r2SCAN+rVV10 predicts that C10H14Cd2Cl4CuN4O8 (P-1) has a hole mass (at 3° from a) of 27 m_e.
r2SCAN with spin–orbit coupling predicts that barium strontium silicide (Ba3SrSi2) (Pmc2_1) (remark: The undoped crystal's own electrons and holes change the coefficient by 10 μV/K or more up to 10¹⁹ per cm³ at 600 K and up to 10²⁰ at 900 K, and the second set's often at heavier doping and lower temperature too. Those values, of which some even have their sign reversed, hang on the gap, and on giving electrons and holes the same relaxation time. r2SCAN usually makes a gap too narrow. HSE06 gives these bands a gap of 0.60 eV) has a undoped Seebeck coefficient (300 K) of -100 μV/K, a undoped Seebeck coefficient (600 K) of -93 μV/K and a undoped Seebeck coefficient (900 K) of -115 μV/K.
r2SCAN predicts that SrRhZn intermetallic (P4/nmm) has a formation energy of -0.4 eV per atom.
HSE06 gives a chemically disordered alloy of SrZr0.75Hf0.25O3 (I4/mcm) (remark: The cell didn't keep the structure that is given, since the atoms of one kind of site moved 0.36 Å together, so its values are those of a distorted form) a theoretical band gap with spin-orbit coupling of 5.30 eV and a theoretical least direct gap of 5.60 eV.